Calculated properties

## CaPd₄Zn₂In (space group #166)
r2SCAN results
hull distance: 110 meV/atom
crystal binding energy relative to isolated atoms: 3.53 eV atom⁻¹
D(E_F): 0.42 per eV per atom
unrenormalised electronic heat capacity coefficient: 7.92 mJ/(mol K²)
ρ: 8.96 g cm⁻³

## La₃Pd₇As₄ (space group #12)
r2SCAN results
hull distance: 18 meV/atom
crystal binding energy relative to isolated atoms: 4.72 eV atom⁻¹
D(E_F): 0.30 per eV per atom
unrenormalised electronic heat capacity coefficient: 9.8 mJ/(mol K²)
ρ: 8.85 g cm⁻³

## PtSbTe4 (space group P2/m)
r2SCAN+rVV10 results
hull distance: 59 meV/atom
crystal binding energy relative to isolated atoms: 3.36 eV atom⁻¹
D(E_F): 0.38 per eV per atom
unrenormalised electronic heat capacity coefficient: 5.46 mJ/(mol K²)
ρ: 8.08 g cm⁻³
formation energy per atom including spin-orbit coupling: -0.194 eV atom⁻¹

## NdMgSn (space group #139)
r2SCAN results
remark: 4f levels left out
hull distance: 0.0 meV/atom
D(E_F): 0.39 per eV per atom
unrenormalised electronic heat capacity coefficient: 2.76 mJ/(mol K²)
ρ: 5.81 g cm⁻³
formation energy per atom including spin-orbit coupling: -0.703 eV atom⁻¹

## FeOTe (space group #51)
r2SCAN+rVV10 results
hull distance: 217 meV/atom
crystal binding energy relative to isolated atoms: 4.21 eV atom⁻¹
D(E_F): 0.57 per eV per atom
unrenormalised electronic heat capacity coefficient: 4.05 mJ/(mol K²)
ρ: 6.60 g cm⁻³
formation energy per atom including spin-orbit coupling: -0.784 eV atom⁻¹

## Sc₂CuSb (space group #38)
r2SCAN results
hull distance: 88 meV/atom
crystal binding energy relative to isolated atoms: 4.26 eV atom⁻¹
D(E_F): 0.68 per eV per atom
unrenormalised electronic heat capacity coefficient: 6.40 mJ/(mol K²)
ρ: 5.51 g cm⁻³
formation energy per atom including spin-orbit coupling: -0.636 eV atom⁻¹

## CrMn₂As₃ (space group #10)
r2SCAN results
hull distance: 10 meV/atom
crystal binding energy relative to isolated atoms: 3.52 eV atom⁻¹
D(E_F): 0.40 per eV per atom
unrenormalised electronic heat capacity coefficient: 5.64 mJ/(mol K²)
ρ: 6.16 g cm⁻³

## Sr₂Mg₅Ga₃ (space group #115)
r2SCAN results
hull distance: 89 meV/atom
crystal binding energy relative to isolated atoms: 2.29 eV atom⁻¹
D(E_F): 0.41 per eV per atom
unrenormalised electronic heat capacity coefficient: 9.7 mJ/(mol K²)
ρ: 3.31 g cm⁻³

## RhPt3Sb8 (space group R-3)
r2SCAN results
hull distance: 23 meV/atom
crystal binding energy relative to isolated atoms: 4.07 eV atom⁻¹
D(E_F): 0.27 per eV per atom
unrenormalised electronic heat capacity coefficient: 7.6 mJ/(mol K²)
ρ: 10.12 g cm⁻³
formation energy per atom including spin-orbit coupling: -0.489 eV atom⁻¹

## V₂W₄Mo₃ (space group #164)
r2SCAN results
hull distance: 17 meV/atom
crystal binding energy relative to isolated atoms: 6.54 eV atom⁻¹
D(E_F): 0.44 per eV per atom
unrenormalised electronic heat capacity coefficient: 9.27 mJ/(mol K²)
ρ: 13.68 g cm⁻³
formation energy per atom including spin-orbit coupling: -0.073 eV atom⁻¹

## BaFeAl₃ (space group #221)
r2SCAN results
hull distance: 108 meV/atom
crystal binding energy relative to isolated atoms: 3.66 eV atom⁻¹
D(E_F): 0.31 per eV per atom
unrenormalised electronic heat capacity coefficient: 3.70 mJ/(mol K²)
ρ: 4.31 g cm⁻³

## Ca₇Sb₃N₂ (space group #139)
r2SCAN+rVV10 results
hull distance: 29 meV/atom
crystal binding energy relative to isolated atoms: 4.05 eV atom⁻¹
D(E_F): 0.27 per eV per atom
unrenormalised electronic heat capacity coefficient: 7.8 mJ/(mol K²)
ρ: 3.81 g cm⁻³
formation energy per atom including spin-orbit coupling: -1.264 eV atom⁻¹

## LaIr2Ge2 (space group P4/nmm)
r2SCAN results
hull distance: 0.0 meV/atom
crystal binding energy relative to isolated atoms: 6.06 eV atom⁻¹
D(E_F): 0.52 per eV per atom
unrenormalised electronic heat capacity coefficient: 6.15 mJ/(mol K²)
ρ: 11.87 g cm⁻³
formation energy per atom including spin-orbit coupling: -0.859 eV atom⁻¹

## Ca4Rh3H12 (space group Im-3m)
r2SCAN results
hull distance: 0.0 meV/atom
crystal binding energy relative to isolated atoms: 3.45 eV atom⁻¹
D(E_F): 0.13 per eV per atom
unrenormalised electronic heat capacity coefficient: 5.7 mJ/(mol K²)
ρ: 4.18 g cm⁻³

## La₅Sn₁₁ (space group #71)
r2SCAN results
hull distance: 24 meV/atom
crystal binding energy relative to isolated atoms: 4.14 eV atom⁻¹
D(E_F): 0.47 per eV per atom
unrenormalised electronic heat capacity coefficient: 17.6 mJ/(mol K²)
ρ: 7.02 g cm⁻³
formation energy per atom including spin-orbit coupling: -0.669 eV atom⁻¹

## SrCu2Sn2 (space group I4/mmm)
r2SCAN results
hull distance: 25 meV/atom
crystal binding energy relative to isolated atoms: 3.57 eV atom⁻¹
D(E_F): 0.31 per eV per atom
unrenormalised electronic heat capacity coefficient: 3.70 mJ/(mol K²)
ρ: 6.69 g cm⁻³
formation energy per atom including spin-orbit coupling: -0.349 eV atom⁻¹